Calculated properties

Co2BeGe2 in P-3m1 / DFT-r2SCAN / cell volume V 59.95 Å³ / number of atoms in the cell 5
CsTlTiO₃ in P2₁, no. 4 / HSEsol / cell volume V 240.2 Å³ / number of formula units Z 2
MoO₂ in I4₁/a, no. 88 / DFT-r2SCAN / cell volume V 526.1 Å³ / number of atoms in the cell 48
WRuCu in I4mm, no. 107 / r2SCAN+rVV10 / cell volume V (Z = 2) 81.47 Å³
Mg2ZnGeO4 in C2/m / MACE-MPA-0 (machine-learned potential) / cell volume V 173.0 Å³ / number of formula units Z 2
TaNbCo₃Al₃ in P4mm, no. 99 / DFT-r2SCAN / cell volume V (8 atoms) 109.8 Å³ / volume per atom 13.72 Å³
NiAs-type VP / DFT-r2SCAN / cell volume V 55.96 Å³ / number of formula units Z 2
CsHO in Cmc2₁, no. 36 / DFT-PBEsol (remark: doubtful: it relaxed to a cell whose proportions differ from the given one's by over 8%) / cell volume V (12 atoms) 209.8 Å³
Mg₂Nb₂O₇ in C2/m, no. 12 / DFT-PBEsol / cell volume V 294.5 Å³ / number of formula units Z 2
MgGa in Pmma, no. 51 / DFT-r2SCAN / cell volume V 74.32 Å³ / number of formula units Z 2
TaN in P6₃mc, no. 186 / DFT-PBEsol / cell volume V (4 atoms) 51.21 Å³ / volume per atom 12.80 Å³
LaGdCuO₄ in I4mm, no. 107 / SevenNet-l3i5 (machine-learned potential) / cell volume V (14 atoms) 193.3 Å³ / volume per atom 13.81 Å³
NaAuS2 in P4/mbm / DFT-r2SCAN / cell volume V (8 atoms) 173.2 Å³
Rb4Mg3H10 in I4/mmm / DFT-r2SCAN / cell volume V 517.5 Å³ / number of formula units Z 2 / volume per atom 15.22 Å³
C4H4ILiO5 in P21/c / r2SCAN+rVV10 / cell volume V 724.8 Å³ / number of formula units Z 4 / volume per atom 12.08 Å³
Nb2SSi in P63/mmc / MS2 / cell volume V (8 atoms) 128.6 Å³
Ge₅Sn₇ in P3m1, no. 156 / GFN1-xTB (tight binding) / cell volume V (12 atoms) 354.3 Å³ / volume per atom 29.53 Å³
LaMg₆Sn₂ in C2/m, no. 12 / DFT-r2SCAN / cell volume V (18 atoms) 443.2 Å³ / volume per atom 24.62 Å³
Hf₂Se₄I₃Br in P1, no. 1 / r2SCAN+D3(BJ)-ATM / cell volume V 315.5 Å³ / number of formula units Z 1
primitive-mixed CuAu Cu₂ZnSnS₄ / PET-OMat-S (machine-learned potential) / cell volume V 162.6 Å³ / number of atoms in the cell 8
Ga₂PSb in C2/m, no. 12 / SOGGA11 / cell volume V 163.6 Å³ / number of formula units Z 2
Sc₅Te₆ in C2/m, no. 12 / r2SCAN+rVV10 / cell volume V 590.9 Å³ / number of formula units Z 2 / volume per atom 26.86 Å³
SrIrSi in P2₁3, no. 198 / DFT-r2SCAN / cell volume V (12 atoms) 272.0 Å³
VMo2B2 in P4/mbm / PET-OMAD-S (machine-learned potential) / cell volume V 106.1 Å³ / number of formula units Z 2 / volume per atom 10.61 Å³
Os₄Al in I4/m, no. 87 / DFT-PBEsol / cell volume V (Z = 2) 139.6 Å³
IrPt₂NiSi₄ in Pm, no. 6 / DFT-PBE / cell volume V (8 atoms) 115.1 Å³ / volume per atom 14.39 Å³
Ba₄MnFeO₆ in Cc, no. 9 / PBE+U / cell volume V 874.6 Å³ / number of atoms in the cell 48 / volume per atom 18.22 Å³
CaSrGaSi in Amm2, no. 38 / DFT-PBEsol / cell volume V (Z = 2) 211.6 Å³
Ge₂Hf₃C₃Sn₂ in R3m, no. 160 / DFT (LDA) / cell volume V (hexagonal axes) 554.4 Å³ / number of atoms in the cell 30
SnCSi₄ in P1, no. 1 / DFT-PBEsol / cell volume V 216.3 Å³ / number of formula units Z 2 / volume per atom 18.02 Å³
Ni₈GeSi₇ in Pm, no. 6 / DFT-r2SCAN / cell volume V 193.1 Å³ / number of formula units Z 1
NbW in Cmmm, no. 65 / MS2 / cell volume V (Z = 2) 66.24 Å³